Simulation summary

r2SCAN gives NiIr2InB (space group P4/mmm) a plasma frequency of 2.24 eV, a rms Fermi velocity of 3.37 ×10⁵ m/s, a resistivity times mean free path of 37.9 ×10⁻¹⁶ Ω m², a lowest plasma frequency of 2.01 eV, a highest plasma frequency of 2.64 eV and a resistivity times mean free path along best axis of 25.6 ×10⁻¹⁶ Ω m².
r2SCAN predicts that IrZnGa4 (space group I4/mcm) has a plasma frequency of 4.71 eV, a rms Fermi velocity of 6.03 ×10⁵ m/s, a resistivity times mean free path of 14.1 ×10⁻¹⁶ Ω m², a lowest plasma frequency of 4.67 eV, a highest plasma frequency of 4.80 eV and a resistivity times mean free path along best axis of 13.1 ×10⁻¹⁶ Ω m².
r2SCAN predicts that IrGe2 (space group Cmce, #64) has a plasma frequency of 5.00 eV, a rms Fermi velocity of 6.96 ×10⁵ m/s, a resistivity times mean free path of 14.9 ×10⁻¹⁶ Ω m², a lowest plasma frequency of 3.18 eV, a highest plasma frequency of 5.71 eV and a resistivity times mean free path along best axis of 11.8 ×10⁻¹⁶ Ω m².
r2SCAN gives LuMn2Ge2 (space group I4/mmm, #139) a plasma frequency of 2.47 eV, a rms Fermi velocity of 2.49 ×10⁵ m/s, a resistivity times mean free path of 22.6 ×10⁻¹⁶ Ω m², a lowest plasma frequency of 2.24 eV, a highest plasma frequency of 2.58 eV and a resistivity times mean free path along best axis of 21.1 ×10⁻¹⁶ Ω m².
r2SCAN+rVV10 predicts that Ba2AuZnN (space group P21/m) has a plasma frequency of 2.67 eV, a rms Fermi velocity of 3.42 ×10⁵ m/s, a resistivity times mean free path of 25.8 ×10⁻¹⁶ Ω m², a lowest plasma frequency of 1.88 eV, a highest plasma frequency of 3.25 eV and a resistivity times mean free path along best axis of 20.6 ×10⁻¹⁶ Ω m².
r2SCAN gives Ba2Pt4Ge3Sb (space group P-4m2, #115) a plasma frequency of 4.08 eV, a rms Fermi velocity of 5.28 ×10⁵ m/s, a resistivity times mean free path of 17.0 ×10⁻¹⁶ Ω m², a lowest plasma frequency of 2.26 eV, a highest plasma frequency of 4.73 eV and a resistivity times mean free path along best axis of 12.4 ×10⁻¹⁶ Ω m².
r2SCAN predicts that Zr2PdSi2 (space group C2/m, #12) has a plasma frequency of 2.78 eV, a rms Fermi velocity of 3.49 ×10⁵ m/s, a resistivity times mean free path of 23.7 ×10⁻¹⁶ Ω m², a lowest plasma frequency of 2.46 eV, a highest plasma frequency of 3.00 eV and a resistivity times mean free path along best axis of 21.0 ×10⁻¹⁶ Ω m².
r2SCAN gives Zr5O2N5 (space group Cm) a plasma frequency of 2.63 eV, a rms Fermi velocity of 6.04 ×10⁵ m/s, a resistivity times mean free path of 43.8 ×10⁻¹⁶ Ω m², a lowest plasma frequency of 1.24 eV, a highest plasma frequency of 4.09 eV and a resistivity times mean free path along best axis of 18.6 ×10⁻¹⁶ Ω m².
r2SCAN predicts that Pa2Ir6B (space group Fm-3m) has a plasma frequency of 3.31 eV, a rms Fermi velocity of 3.64 ×10⁵ m/s and a resistivity times mean free path of 17.7 ×10⁻¹⁶ Ω m².
r2SCAN predicts that La2PdCu3P4 (space group P-4m2, #115) has a plasma frequency of 3.96 eV, a rms Fermi velocity of 5.81 ×10⁵ m/s, a resistivity times mean free path of 20.4 ×10⁻¹⁶ Ω m², a lowest plasma frequency of 1.97 eV, a highest plasma frequency of 4.65 eV and a resistivity times mean free path along best axis of 15.5 ×10⁻¹⁶ Ω m².
r2SCAN predicts that NbNiB (space group C2/m, #12) has a plasma frequency of 3.93 eV, a rms Fermi velocity of 4.06 ×10⁵ m/s, a resistivity times mean free path of 13.8 ×10⁻¹⁶ Ω m², a lowest plasma frequency of 3.33 eV, a highest plasma frequency of 4.25 eV and a resistivity times mean free path along best axis of 12.5 ×10⁻¹⁶ Ω m².
r2SCAN gives Sm4Fe3B6 (space group C2/m, #12) a plasma frequency of 1.45 eV, a rms Fermi velocity of 2.13 ×10⁵ m/s, a resistivity times mean free path of 52.4 ×10⁻¹⁶ Ω m², a lowest plasma frequency of 1.17 eV, a highest plasma frequency of 1.71 eV and a resistivity times mean free path along best axis of 39.5 ×10⁻¹⁶ Ω m².
r2SCAN predicts that VPtGa (space group P2_1/m, #11) has a plasma frequency of 4.47 eV, a rms Fermi velocity of 5.05 ×10⁵ m/s, a resistivity times mean free path of 13.7 ×10⁻¹⁶ Ω m², a lowest plasma frequency of 3.07 eV, a highest plasma frequency of 5.35 eV and a resistivity times mean free path along best axis of 10.0 ×10⁻¹⁶ Ω m².
r2SCAN gives Mg2NiRuAs2 (space group Ibam, #72) a plasma frequency of 2.83 eV, a rms Fermi velocity of 3.10 ×10⁵ m/s, a resistivity times mean free path of 21.2 ×10⁻¹⁶ Ω m², a lowest plasma frequency of 2.74 eV, a highest plasma frequency of 2.97 eV and a resistivity times mean free path along best axis of 19.1 ×10⁻¹⁶ Ω m².
r2SCAN gives YAgP2 (space group P4/nmm) a plasma frequency of 5.01 eV, a rms Fermi velocity of 9.99 ×10⁵ m/s, a resistivity times mean free path of 21.8 ×10⁻¹⁶ Ω m², a lowest plasma frequency of 1.03 eV, a highest plasma frequency of 6.10 eV and a resistivity times mean free path along best axis of 14.8 ×10⁻¹⁶ Ω m².
r2SCAN predicts that Ca2Rh2Sn (space group C2/c) has a plasma frequency of 2.51 eV, a rms Fermi velocity of 3.60 ×10⁵ m/s, a resistivity times mean free path of 30.3 ×10⁻¹⁶ Ω m², a lowest plasma frequency of 1.87 eV, a highest plasma frequency of 3.38 eV and a resistivity times mean free path along best axis of 17.2 ×10⁻¹⁶ Ω m².
r2SCAN+U predicts that YbCu2Mo3O12 (space group P2_1/m, #11) has a plasma frequency of 0.27 eV, a rms Fermi velocity of 0.34 ×10⁵ m/s, a resistivity times mean free path of 254 ×10⁻¹⁶ Ω m², a lowest plasma frequency of 0.16 eV, a highest plasma frequency of 0.32 eV and a resistivity times mean free path along best axis of 194 ×10⁻¹⁶ Ω m².
r2SCAN gives CaY3Ru (space group C2/m, #12) a plasma frequency of 1.72 eV, a rms Fermi velocity of 2.24 ×10⁵ m/s, a resistivity times mean free path of 40.3 ×10⁻¹⁶ Ω m², a lowest plasma frequency of 1.40 eV, a highest plasma frequency of 2.03 eV and a resistivity times mean free path along best axis of 29.5 ×10⁻¹⁶ Ω m².
r2SCAN predicts that Mg4NiIrIn2 (space group P-6m2, #187) has a plasma frequency of 5.24 eV, a rms Fermi velocity of 6.10 ×10⁵ m/s, a resistivity times mean free path of 11.8 ×10⁻¹⁶ Ω m², a lowest plasma frequency of 3.99 eV, a highest plasma frequency of 5.76 eV and a resistivity times mean free path along best axis of 10.1 ×10⁻¹⁶ Ω m².
r2SCAN gives SrZn3Sn3 (space group R-3m, #166) a plasma frequency of 4.19 eV, a rms Fermi velocity of 6.99 ×10⁵ m/s, a resistivity times mean free path of 21.4 ×10⁻¹⁶ Ω m², a lowest plasma frequency of 2.18 eV, a highest plasma frequency of 4.90 eV and a resistivity times mean free path along best axis of 16.3 ×10⁻¹⁶ Ω m².
r2SCAN predicts that Y2Cu3Zn4Al (space group P-4m2, #115) has a plasma frequency of 5.94 eV, a rms Fermi velocity of 6.86 ×10⁵ m/s, a resistivity times mean free path of 9.88 ×10⁻¹⁶ Ω m², a lowest plasma frequency of 4.36 eV, a highest plasma frequency of 6.59 eV and a resistivity times mean free path along best axis of 8.00 ×10⁻¹⁶ Ω m².
r2SCAN gives NiRhIr (space group Imm2, #44) a plasma frequency of 5.87 eV, a rms Fermi velocity of 3.69 ×10⁵ m/s, a resistivity times mean free path of 5.71 ×10⁻¹⁶ Ω m², a lowest plasma frequency of 5.33 eV, a highest plasma frequency of 6.44 eV and a resistivity times mean free path along best axis of 5.08 ×10⁻¹⁶ Ω m².
r2SCAN gives La2Pt3AlSn4 (space group P-4m2) a plasma frequency of 4.25 eV, a rms Fermi velocity of 6.75 ×10⁵ m/s, a resistivity times mean free path of 19.4 ×10⁻¹⁶ Ω m², a lowest plasma frequency of 2.91 eV, a highest plasma frequency of 4.78 eV and a resistivity times mean free path along best axis of 16.0 ×10⁻¹⁶ Ω m².
r2SCAN predicts that Ti2Co2Au (space group P4/mbm, #127) has a plasma frequency of 2.71 eV, a rms Fermi velocity of 2.55 ×10⁵ m/s, a resistivity times mean free path of 18.5 ×10⁻¹⁶ Ω m², a lowest plasma frequency of 2.50 eV, a highest plasma frequency of 3.07 eV and a resistivity times mean free path along best axis of 14.9 ×10⁻¹⁶ Ω m².